Computed values

Mo6CoNiB6 (C2/m) was studied in DFT (r2SCAN), where its unit cell volume equals 285.8 Å³ and its number of atoms in the cell equals 28.
ScNi2Si2 (I4/mmm) was studied in DFT (r2SCAN), where its unit cell volume equals 137.0 Å³, its number of atoms in the cell equals 10 and its volume per atom equals 13.70 Å³.
Within hybrid DFT (HSE06), ScInS2 (R-3m, no. 166) is found to have a unit cell volume (hexagonal axes, 12 atoms) of 273.1 Å³.
GeAs2Te4 (C2/m) was studied in vdW-DF3-opt2, where its unit cell volume (14 atoms) equals 396.6 Å³.
SrZrTeO6 (P312, no. 149) was studied in OFR2, where its unit cell volume equals 132.9 Å³ and its number of atoms in the cell equals 9.
Within rev-vdW-DF2, GeSb2Se2Te2 (R3m, no. 160) is found to have a unit cell volume (hexagonal axes, 21 atoms) of 598.7 Å³.
Within DFT-PBEsol, KAlTe2 (I4/mcm, no. 140) is found to have a unit cell volume of 499.1 Å³ and a number of atoms in the cell of 16.
Within hybrid DFT (HSE06), Ce3N4 (I-43d) is found to have a unit cell volume of 397.6 Å³ and a number of formula units Z of 4.
Within PET-OMat-S (machine-learned potential), NiSiGe (Pmn2_1, no. 31) is found to have a unit cell volume of 88.10 Å³ and a number of atoms in the cell of 6.
Within hybrid DFT (HSE06), BaSrSeTe (R3m, no. 160) is found to have a unit cell volume (hexagonal axes) of 443.2 Å³, a number of atoms in the cell of 12 and a volume per atom of 36.94 Å³.
tetragonal TiBe12 was studied in BEEF-vdW, where its unit cell volume (Z = 2) equals 222.6 Å³.
Ga3As3N8 (Pm, no. 6) was studied in DFT-PBE, where its unit cell volume (14 atoms) equals 182.4 Å³ and its volume per atom equals 13.03 Å³.
K2TeCl6 (Fm-3m) was studied in PET-OMat-S (machine-learned potential), where its unit cell volume equals 1119 Å³ and its number of formula units Z equals 4.
Nb5Te4 (I4/m) was studied in DFT-PBEsol, where its unit cell volume equals 380.6 Å³ and its number of atoms in the cell equals 18.
Within DFT-PBEsol, Mn2CoFe (P4/mmm, no. 123) is found to have a unit cell volume of 43.42 Å³ and a number of formula units Z of 1.
RaNbO3 (Amm2, no. 38) was studied in r2SCAN+rVV10, where its unit cell volume (Z = 16) equals 1149 Å³.